DFT results

| Compound | Space group | Case | Functional | Remark | Result |
|---|---|---|---|---|---|
| ScMo2N4 | P6_3/mmc | (0001) slab | r²SCAN | - | surface energy 0.8 J/m2 |
| TiPdPtCu | I-4m2 | - | r²SCAN | - | wavelength (dip in reflectance) 450 nm; reflectance (dip in reflectance) 53 % |
| TaNiCo4 | F-43m | - | PET-OMat-S (machine-learned potential) | - | bulk modulus 184 GPa |
| MgCo3B2 | P6/mmm | - | r²SCAN | - | permittivity at 633 nm (ε1) -3.0; permittivity at 633 nm (ε2) 14 |
| UOCl4 | I4/m | - | r²SCAN | - | theoretical band gap 1.7 eV |
| TmTl(100) (Pm-3m)/Ba2ZnN2(001) (I4/mmm) junction | - | - | r2SCAN+rVV10 | this method failed a lab check: work of separation | work of separation 2.01 J/m² |
| KPd2Bi2 | C2/m | - | r2SCAN+rVV10 | - | states at Fermi level with spin-orbit coupling 0.47 per eV per atom |
| Mn3Sn(PO4)6 | P1 | - | r2SCAN+U | - | bulk over shear modulus 1.31; longitudinal sound speed 6.32 km/s; transverse sound speed 3.89 km/s; mean sound speed 4.29 km/s; Debye temperature 551 K; minimum lattice thermal conductivity 1.5 W/(m K) |